First-principles data

HSE06 gives TiCr2AlC2 [P63/mmc] (remark: doubtful) a unit cell volume (Z = 2) of 138.1 Å³.
LDA gives C2 Mo1 Ta1 [P-6m2, hexagonal] a unit cell volume (4 atoms) of 41.94 Å³.
PET-MAD-S 1.6 (machine-learned potential) gives rocksalt MgS a unit-cell volume (8 atoms) of 141.2 Å³ and a volume per atom of 17.65 Å³.
PET-OMAD-S (machine-learned potential) predicts that P1 Ta1 [I4_1md, tetragonal] has a cell volume V of 123.6 Å³ and a number of formula units Z of 4.
PBEsol gives Ni2 Sc1 Si2 [I4/mmm, tetragonal] a conventional cell volume of 135.7 Å³, a number of atoms in the cell of 10 and a volume per atom of 13.57 Å³.
PBEsol predicts that BiInO3 [R3c] has a volume of the conventional unit cell (hexagonal axes, Z = 6) of 430.4 Å³.
r2SCAN+rVV10 predicts that N2 Ta1 [C2/m, monoclinic] has a volume of the unit cell of 276.0 Å³ and a number of formula units Z of 8.
PBEsol gives YNbO4 [P21/c] a conventional cell volume (Z = 2) of 155.4 Å³.
LDA predicts that Mn1 Se1 [R-3m, rhombohedral] has a unit cell volume (hexagonal axes, Z = 3) of 108.3 Å³.
PET-MAD-S 1.6 (machine-learned potential) predicts that SnGeO4 [I41/a] has a volume of the conventional unit cell of 249.0 Å³ and a number of atoms in the cell of 24.
r2SCAN gives Mn1 Sc1 Ti2 [C2/m, monoclinic] a unit-cell volume of 1673 Å³ and a number of formula units Z of 24.
PBEsol predicts that Ge7 Pb1 [P-4m2, tetragonal] has a unit-cell volume (8 atoms) of 199.2 Å³.
PBEsol predicts that ordered Hf2.5Ti0.5Rh2 [P4/mmm, tetragonal] has a cell volume (10 atoms) of 171.4 Å³.
r2SCAN gives S2 Se2 Te3 Y4 [C2, monoclinic] a unit cell volume (22 atoms) of 639.3 Å³.
HSE06 predicts that Cs1 F1 Hg1 O1 [P2_1/m, monoclinic] has a cell volume V (Z = 2) of 234.2 Å³ and a volume per atom of 29.27 Å³.
r2SCAN gives Ca4Al2Si2O11 [R-3c] a volume of the conventional unit cell (hexagonal axes) of 1228 Å³, a number of atoms in the cell of 114 and a volume per atom of 10.77 Å³.